Computed values

Task: estimate the r2SCAN+rVV10 result for NiV2S6 [C2/m].
Answer: E above hull 97 meV atom⁻¹, cohesive energy of the solid 4.46 eV per atom, density of states at the Fermi energy 0.19 per eV per atom, unrenormalized Sommerfeld coefficient γ0 3.96 mJ/(mol K²) and volumetric mass density 3.81 g/cc